{"compound": "trigonal V2MgAg2BaO8", "space_group": "P-3", "system": "vanadium vacancy", "method": "r2SCAN with HSE06 band edges", "unpaired electrons (charge 0)": 3, "unpaired electrons (charge -1)": 0.00, "unpaired electrons (charge -4)": 1, "unpaired electrons (charge -5)": 0.00}
{"compound": "cubic ordered Ga0.25Al0.75N", "space_group": "P-43m", "system": "N-on-Ga antisite", "method": "r2SCAN with HSE06 band edges", "unpaired electrons (charge +2)": 0.00, "unpaired electrons (charge +1)": 1, "unpaired electrons (charge 0)": 0.00, "unpaired electrons (charge -1)": 1, "unpaired electrons (charge -2)": 0.00}
{"compound": "tetragonal ZnCaF4", "space_group": "I41/a", "system": "substitutional Al impurity at the Zn site", "method": "r2SCAN with HSE06 band edges", "unpaired electrons (charge +1)": 0.00, "unpaired electrons (charge 0)": 1, "unpaired electrons (charge -1)": 0.00}
{"compound": "monoclinic InCaF5", "space_group": "C2/c", "system": "substitutional Li impurity at the Ca site", "method": "r2SCAN with HSE06 band edges", "remark": "further charges may be stable", "unpaired electrons (charge 0)": 1, "unpaired electrons (charge -1)": 0.00}
{"compound": "3R-AlAgO2", "system": "native O interstitial", "method": "r2SCAN with HSE06 band edges", "remark": "further charges may be stable", "unpaired electrons (charge 0)": 0.00, "unpaired electrons (charge -1)": 1, "unpaired electrons (charge -2)": 0.00}
{"compound": "tetragonal ZrSrO3", "space_group": "I4/mcm", "system": "Zr-on-Sr antisite", "method": "r2SCAN with HSE06 band edges", "remark": "further charges may be stable; The perfect crystal gains by a distortion that a defect or a carrier set off in another calculation, so it is probably unstable at 0 K, and these numbers are for the undistorted form", "unpaired electrons (charge +2)": 0.00, "unpaired electrons (charge +1)": 1}
{"compound": "monoclinic InAuS", "space_group": "P21/c", "system": "In-on-Au antisite", "method": "r2SCAN with HSE06 band edges", "unpaired electrons (charge +2)": 0.00, "unpaired electrons (charge +1)": 1, "unpaired electrons (charge 0)": 0.00}
{"compound": "I-Cu2WS4", "space_group": "I-42m", "system": "S vacancy", "method": "r2SCAN+rVV10 with HSE06 band edges", "unpaired electrons (charge +1)": 1, "unpaired electrons (charge 0)": 0.00, "unpaired electrons (charge -1)": 1}
{"compound": "orthorhombic HfCa2O4", "space_group": "Pbam", "system": "substitutional Cl impurity at the O site, Wyckoff site 4g, x = 0.23, y = 0.04, z = 0", "method": "r2SCAN with HSE06 band edges", "remark": "further charges may be stable", "unpaired electrons (charge +1)": 0.00, "unpaired electrons (charge 0)": 1}
{"compound": "Zn2SiO4 phase III", "system": "substitutional Eu impurity at the Zn site", "method": "r2SCAN with HSE06 band edges", "unpaired electrons (charge +1)": 6, "unpaired electrons (charge 0)": 7}
{"compound": "rhombohedral GaInZnO4", "space_group": "R3m", "system": "substitutional Pt impurity at the Zn site", "method": "r2SCAN with HSE06 band edges", "unpaired electrons (charge +3)": 1, "unpaired electrons (charge +2)": 2, "unpaired electrons (charge +1)": 1, "unpaired electrons (charge 0)": 0.00}
{"compound": "zinc-blende BAs", "system": "B-on-As antisite", "method": "r2SCAN with HSE06 band edges", "remark": "further charges may be stable", "unpaired electrons (charge 0)": 0.00, "unpaired electrons (charge -1)": 1, "unpaired electrons (charge -2)": 0.00}
{"compound": "β-Ga2O3", "space_group": "C2/m", "system": "Au on Ga's site, site 4i at 0.34 0 0.19", "method": "r2SCAN with HSE06 band edges", "unpaired electrons (charge +2)": 0.00, "unpaired electrons (charge +1)": 1, "unpaired electrons (charge -1)": 1, "unpaired electrons (charge -2)": 0.00}
{"compound": "monoclinic Bi3LaSe6", "space_group": "P21/m", "system": "substitutional Sn impurity at the Bi site, site multiplicity 2, Wyckoff letter e, coordinates 0.6 0.25 0.15", "method": "r2SCAN+rVV10 with HSE06 band edges", "unpaired electrons (charge +1)": 0.00, "unpaired electrons (charge 0)": 1, "unpaired electrons (charge -1)": 0.00}
{"compound": "orthorhombic Ba2Si", "space_group": "Pnma", "system": "native Si interstitial", "method": "r2SCAN with HSE06 band edges", "remark": "further charges may be stable", "unpaired electrons (charge +2)": 0.00, "unpaired electrons (charge +1)": 1}
{"compound": "monoclinic CdAg4Si2S7", "space_group": "Cc", "system": "substitutional P impurity at the Si site, at (0.14, 0.19, 0.72), Wyckoff 4a", "method": "r2SCAN with HSE06 band edges", "unpaired electrons (charge +1)": 0.00, "unpaired electrons (charge 0)": 1, "unpaired electrons (charge -1)": 0.00}
{"compound": "Y2Mo3O12", "space_group": "P-421m", "system": "Co on Mo's site, site 4e at 0.21 0.71 0.64", "method": "r2SCAN with HSE06 band edges", "unpaired electrons (charge +1)": 2, "unpaired electrons (charge -1)": 4, "unpaired electrons (charge -2)": 5, "unpaired electrons (charge -3)": 4}
{"compound": "Li3BS3", "space_group": "Pnma", "system": "interstitial Li", "method": "r2SCAN with HSE06 band edges", "remark": "further charges may be stable", "unpaired electrons (charge +1)": 0.00, "unpaired electrons (charge 0)": 1}
{"compound": "Ba4B2ON4", "space_group": "Cmce", "system": "K on Ba's site, site 8f at 0 0.19 0.31", "method": "r2SCAN with HSE06 band edges", "remark": "further charges may be stable", "unpaired electrons (charge 0)": 1, "unpaired electrons (charge -1)": 0.00}
{"compound": "MoFe2P12", "space_group": "Pbcn", "system": "P vacancy, site 8d at 0.17 0.02 0.8", "method": "r2SCAN with HSE06 band edges", "unpaired electrons (charge 0)": 1}
{"compound": "ScVO2(SeO3)2", "space_group": "P21/c", "system": "interstitial H", "method": "r2SCAN with HSE06 band edges", "unpaired electrons (charge +1)": 0.00, "unpaired electrons (charge 0)": 1}
{"compound": "rhombohedral WSr3O6", "space_group": "R-3", "system": "substitutional La impurity at the Sr site", "method": "r2SCAN with HSE06 band edges", "remark": "further charges may be stable", "unpaired electrons (charge +1)": 0.00, "unpaired electrons (charge 0)": 1}
{"compound": "triclinic Al17O21N3", "space_group": "P1", "system": "substitutional C impurity at the O site, at (0.15, 0.9, 0.17), Wyckoff 1a", "method": "r2SCAN with HSE06 band edges", "remark": "further charges may be stable", "unpaired electrons (charge +4)": 0.00, "unpaired electrons (charge +1)": 1, "unpaired electrons (charge 0)": 0.00, "unpaired electrons (charge -1)": 1, "unpaired electrons (charge -2)": 0.00}
{"compound": "rhombohedral Ga7Se10", "space_group": "R32", "system": "substitutional As impurity at the Se site, Wyckoff position 18f (0.03, 0.47, 0.39)", "method": "r2SCAN+rVV10 with HSE06 band edges", "unpaired electrons (charge +1)": 0.00, "unpaired electrons (charge 0)": 1, "unpaired electrons (charge -1)": 0.00}
{"compound": "rhombohedral MoS2", "system": "substitutional Re impurity at the Mo site", "method": "r2SCAN+rVV10 with HSE06 band edges", "unpaired electrons (charge +1)": 0.00, "unpaired electrons (charge 0)": 1}
{"compound": "beta-Mg2P2O7", "system": "native O interstitial", "method": "r2SCAN with HSE06 band edges", "unpaired electrons (charge +2)": 0.00, "unpaired electrons (charge +1)": 1, "unpaired electrons (charge 0)": 0.00, "unpaired electrons (charge -1)": 1, "unpaired electrons (charge -2)": 0.00}
{"compound": "cubic SnBaO3", "system": "Sn vacancy", "method": "r2SCAN with HSE06 band edges", "unpaired electrons (charge -4)": 0.00}
{"compound": "monoclinic Al4GeO8", "space_group": "C2/m", "system": "substitutional Ga impurity at the Ge site", "method": "r2SCAN with HSE06 band edges", "remark": "further charges may be stable", "unpaired electrons (charge 0)": 1, "unpaired electrons (charge -1)": 0.00}
{"compound": "Sn5(BF4)F9", "space_group": "P21/c", "system": "F vacancy, site 4e at 0.12 0.02 0.5", "method": "r2SCAN+rVV10 with HSE06 band edges", "remark": "further charges may be stable", "unpaired electrons (charge +1)": 0.00, "unpaired electrons (charge 0)": 1, "unpaired electrons (charge -1)": 0.00}
{"compound": "wurtzite CdTe", "space_group": "P63mc", "system": "Cr on Cd's site", "method": "r2SCAN+rVV10 with HSE06 band edges", "unpaired electrons (charge +1)": 3, "unpaired electrons (charge 0)": 4, "unpaired electrons (charge -1)": 5}
{"compound": "cubic TaCu3Te4", "space_group": "P-43m", "system": "Ta vacancy", "method": "r2SCAN+rVV10 with HSE06 band edges", "unpaired electrons (charge +1)": 0.00, "unpaired electrons (charge 0)": 1, "unpaired electrons (charge -1)": 2, "unpaired electrons (charge -2)": 3}
{"compound": "tetragonal BeCN2", "space_group": "I-4m2", "system": "Li in an interstitial position", "method": "r2SCAN with HSE06 band edges", "remark": "further charges may be stable", "unpaired electrons (charge +1)": 0.00, "unpaired electrons (charge 0)": 1}